DFT results

| Crystal | Symmetry | System | Theory | Result |
|---|---|---|---|---|
| Ba1 H2 O14 P4 Si1 | P-1 | electron carriers | HSE06 with spin–orbit coupling | Seebeck coefficient at 600 K (doping 1e+18 per cm³) -504 μV/K; Seebeck coefficient at 600 K (doping 1e+19 per cm³) -308 μV/K; Seebeck coefficient at 600 K (doping 1e+20 per cm³) -132 μV/K |
| Au1 Sn2 Sr1 | Cmcm | - | DFT (r2SCAN) | permittivity at 633 nm (ε1) 0.97; permittivity at 633 nm (ε2) 14 |
| Fe1 La2 Mg1 O6 | R-3 | - | DFT-PBEsol | formation energy -2.78 eV/atom |
| ScV2O6 | Cm | - | r²SCAN+U | magnetisation 0.097 T |
| Ta6WFe5 | Cmmm | - | DFT (r2SCAN) | formation energy -0.03 eV/atom |
| Ba2 Pt1 Si3 | Fmmm | - | DFT (r2SCAN) | shear modulus 39.8 GPa; Young's modulus 99.6 GPa; Poisson ratio 0.25; density 6.00 g/cm³; hydrostatic bulk modulus 65.0 GPa; universal anisotropy index 0.35 |
| Cu2 Mg1 Se4 Si1 | Pmn21 | aluminum on the magnesium site | r²SCAN with HSE06 band edges | transition level above valence band (+1/0) 1.86 eV; transition level below conduction band (+1/0) 0.24 eV; transition level above valence band (0/-1) 2.04 eV; transition level below conduction band (0/-1) 0.06 eV |
| AlB4N5 | I-4 | - | DFT-PBEsol | volume 6.7 Å³/atom |
| Fr3H2F | Immm | - | r²SCAN+rVV10 | calculated least direct gap 2.76 eV; calculated band gap with spin-orbit coupling 2.71 eV; calculated least direct gap with spin-orbit coupling 2.75 eV |
| X1-gadolinium orthosilicate | - | 600 K | DFT (r2SCAN) | frequency below which heat is carried (50%) 60 cm-1; frequency below which heat is carried (90%) 461 cm-1 |
| Ba3Ga2Si4 | C2/m | - | DFT (r2SCAN) | field gradient Vzz (Ga) -0.70 ×10²¹ V/m²; field gradient's asymmetry (Ga) 0.96; quadrupole coupling size (Ga) 2.90 MHz; highest NQR line (Ga) 1.66 MHz |
| In1 Pd2 Ti1 | Fm-3m | - | LAK | formation energy -0.51 eV/atom |